First-principles data

crystal	space group	theory	cell volume (18 atoms) [Å³]
FeSnRuO6	P42nm	r²SCAN	198.2